r2SCAN+rVV10 predicts that hexagonal ZnGa2SiS6 [P63/mcm] has a cell volume V of 383.2 Å³ and a number of atoms in the cell of 20.

r2SCAN+rVV10 gives BiCu2InTe4 [P1] a cell volume V (64 atoms) of 1880 Å³ and a volume per atom of 29.38 Å³.

GFN1-xTB (tight binding) predicts that rhombohedral GeSi7 [R3m] has a cell volume V (hexagonal axes) of 533.6 Å³, a number of formula units Z of 3 and a volume per atom of 22.23 Å³.

PBE+D3(BJ) predicts that hexagonal Sc2AlB3N6 [P-6] has a cell volume V (Z = 1) of 143.4 Å³ and a volume per atom of 11.95 Å³.

r2SCAN+U gives rhombohedral As2O3 [R3m] a cell volume V (hexagonal axes, 15 atoms) of 279.3 Å³ and a volume per atom of 18.62 Å³.

DFT (PBEsol) gives Fe2Co4Si3Ge [Pmm2] a cell volume V of 117.2 Å³ and a number of formula units Z of 1.

DFT (PBEsol) predicts that monoclinic Rb3NbSe3Te [Cc] has a cell volume V of 1168 Å³ and a number of formula units Z of 4.

MACE-MPA-0 (machine-learned potential) predicts that tetragonal CoNiAl2 [P4/mmm] has a cell volume V of 47.21 Å³, a number of atoms in the cell of 4 and a volume per atom of 11.80 Å³.

DFT (PBEsol) predicts that InScO3 [R32] has a cell volume V (hexagonal axes, 30 atoms) of 369.2 Å³.

DFT (PBEsol) gives orthorhombic MnFePdNi5 [Pmm2] a cell volume V (8 atoms) of 90.70 Å³.

PET-OMat-S (machine-learned potential) predicts that CdTiO3 [Pnma] has a cell volume V (Z = 4) of 227.1 Å³.

DFT (PBE) predicts that PtSb4 [Ccce] has a cell volume V of 528.5 Å³, a number of atoms in the cell of 20 and a volume per atom of 26.43 Å³.

DFT (PBEsol) predicts that CsCl-type CsH has a cell volume V of 51.41 Å³ and a number of formula units Z of 1.

PET-OMat-S (machine-learned potential) predicts that RuGa2 [P4/mmm] has a cell volume V (Z = 1) of 51.73 Å³.

DFT (PBEsol) predicts that orthorhombic RuRhCo2Al4 [Pmm2] has a cell volume V of 196.1 Å³ and a number of formula units Z of 2.

PET-OMat-S (machine-learned potential) predicts that RbK3Na2Li2Te4 [Fmm2] has a cell volume V of 1634 Å³, a number of atoms in the cell of 48 and a volume per atom of 34.03 Å³.

revPBE+D3 gives zinc-blende BP a cell volume V of 90.24 Å³ and a number of atoms in the cell of 8.

AM05 predicts that tetragonal BaPdSi3 [I4mm] has a cell volume V (Z = 2) of 193.6 Å³ and a volume per atom of 19.36 Å³.

PET-OMAD-S (machine-learned potential) gives luzonite-type In3GaAs4 [P-43m] a cell volume V of 214.6 Å³ and a number of formula units Z of 1.

r2SCAN+D3(BJ) gives cubic SiSe2 [Pa-3] a cell volume V (12 atoms) of 229.3 Å³.

MACE-MPA-0 (machine-learned potential) predicts that monoclinic Cs2ZnSnTeSe3 [Cm] has a cell volume V (Z = 2) of 586.3 Å³.

DFT (PBE) predicts that monoclinic ordered Sn0.375Si0.375Ge0.25 [Cm] has a cell volume V (16 atoms) of 429.1 Å³.

PET-MAD-S 1.6 (machine-learned potential) gives orthorhombic Ga3AlAs3Sb [Pmm2] a cell volume V of 194.3 Å³ and a number of formula units Z of 1.

DFT (PBEsol) predicts that rhombohedral RbNaHg2Br6 [R-3] has a cell volume V (hexagonal axes) of 1090 Å³ and a number of formula units Z of 3.